compound	space group	method	total magnetic moment [μB per formula unit]
orthorhombic cerium silicide (Ce₃Si₄)	No. 71	DFT-r2SCAN	1.85